First-principles data

With r2SCAN, we obtain for Al11 La1 Mg1 O19 [P6$_{3}$mc] an elastic constant C$_{11}$ of 413 GPa, an elastic constant C$_{12}$ of 165 GPa, an elastic constant C$_{13}$ of 103 GPa, an elastic constant C$_{33}$ of 322 GPa and an elastic constant C$_{44}$ of 110 GPa.
Calculations on Cl9 In1 Li1 Nb3 [P$\bar{1}$] with r2SCAN yield an elastic constant C$_{45}$ of 3.5 GPa, an elastic constant C$_{46}$ of -1.5 GPa and an elastic constant C$_{56}$ of 0.0 GPa.
With r2SCAN, we obtain for Cu1 Pd2 S4 [Fd$\bar{3}$m] an elastic constant C$_{11}$ of 135 GPa, an elastic constant C$_{12}$ of 88.9 GPa and an elastic constant C$_{44}$ of 37.6 GPa.
Calculations on Pd4 Pt3 Zr2 [C2/m] with r2SCAN yield an elastic constant C$_{46}$ of 8.8 GPa.
With r2SCAN, we obtain for MnFeCo2 [Imm2] an elastic constant C$_{11}$ of 283 GPa, an elastic constant C$_{12}$ of 127 GPa, an elastic constant C$_{13}$ of 118 GPa, an elastic constant C$_{22}$ of 356 GPa, an elastic constant C$_{23}$ of 52.6 GPa and an elastic constant C$_{33}$ of 325 GPa.
With r2SCAN, we obtain for Cd1 Ga1 Sm1 [P$\bar{6}$2m] an elastic constant C$_{11}$ of 129 GPa, an elastic constant C$_{12}$ of 37.2 GPa, an elastic constant C$_{13}$ of 47.6 GPa, an elastic constant C$_{33}$ of 122 GPa and an elastic constant C$_{44}$ of 62.1 GPa.
Calculations on Ti4Mn [I4/m] with r2SCAN yield an elastic constant C$_{11}$ of 187 GPa, an elastic constant C$_{12}$ of 111 GPa, an elastic constant C$_{13}$ of 79.2 GPa, an elastic constant C$_{33}$ of 271 GPa, an elastic constant C$_{44}$ of 42.1 GPa and an elastic constant C$_{66}$ of 56.1 GPa.
With r2SCAN, we obtain for Ba1 Hf1 O7 Si2 [C2] an elastic constant C$_{46}$ of 27.4 GPa.
With r2SCAN, we obtain for C4 Nb5 Ti1 [C2/m] an elastic constant C$_{44}$ of 122 GPa, an elastic constant C$_{55}$ of 92.6 GPa, an elastic constant C$_{66}$ of 120 GPa, an elastic constant C$_{15}$ of -16.1 GPa, an elastic constant C$_{25}$ of 4.8 GPa and an elastic constant C$_{35}$ of 18.4 GPa.
Calculations on As1 Se4 Sn1 [C2/m] with r²SCAN+rVV10 yield an elastic constant C$_{44}$ of 24.1 GPa, an elastic constant C$_{55}$ of 18.1 GPa, an elastic constant C$_{66}$ of 14.3 GPa, an elastic constant C$_{15}$ of -6.2 GPa, an elastic constant C$_{25}$ of -15.5 GPa and an elastic constant C$_{35}$ of -22.8 GPa.
With r2SCAN, we obtain for Al1 Ga2 Ge2 Ir1 Sc3 [Amm2] an elastic constant C$_{11}$ of 223 GPa, an elastic constant C$_{12}$ of 74.2 GPa, an elastic constant C$_{13}$ of 73.4 GPa, an elastic constant C$_{22}$ of 195 GPa, an elastic constant C$_{23}$ of 62.0 GPa and an elastic constant C$_{33}$ of 193 GPa.
Calculations on As1 Ba1 Mn2 P1 [I4mm] with r2SCAN yield an elastic constant C$_{11}$ of 118 GPa, an elastic constant C$_{12}$ of 13.9 GPa, an elastic constant C$_{13}$ of 30.8 GPa, an elastic constant C$_{33}$ of 85.7 GPa, an elastic constant C$_{44}$ of 25.8 GPa and an elastic constant C$_{66}$ of 36.0 GPa.
With r2SCAN, we obtain for Nb1 P2 Ru3 [Pmc2$_{1}$] an elastic constant C$_{11}$ of 350 GPa, an elastic constant C$_{12}$ of 222 GPa, an elastic constant C$_{13}$ of 189 GPa, an elastic constant C$_{22}$ of 455 GPa, an elastic constant C$_{23}$ of 191 GPa and an elastic constant C$_{33}$ of 359 GPa.
Calculations on Br12 Ni1 Sc7 [R$\bar{3}$] with r²SCAN+rVV10 yield an elastic constant C$_{11}$ of 62.7 GPa, an elastic constant C$_{12}$ of 17.4 GPa, an elastic constant C$_{13}$ of 16.1 GPa, an elastic constant C$_{33}$ of 63.6 GPa, an elastic constant C$_{44}$ of 21.0 GPa and an elastic constant C$_{14}$ of 2.8 GPa.
With r2SCAN, we obtain for Au1 La4 O7 [C2/m] an elastic constant C$_{11}$ of 249 GPa, an elastic constant C$_{12}$ of 124 GPa, an elastic constant C$_{13}$ of 79.8 GPa, an elastic constant C$_{22}$ of 239 GPa, an elastic constant C$_{23}$ of 57.8 GPa and an elastic constant C$_{33}$ of 135 GPa.
With r²SCAN+rVV10, we obtain for Bi1 P1 Sn1 [C2/m] an elastic constant C$_{11}$ of 91.3 GPa, an elastic constant C$_{12}$ of 43.7 GPa, an elastic constant C$_{13}$ of 45.0 GPa, an elastic constant C$_{22}$ of 67.3 GPa, an elastic constant C$_{23}$ of 21.0 GPa and an elastic constant C$_{33}$ of 118 GPa.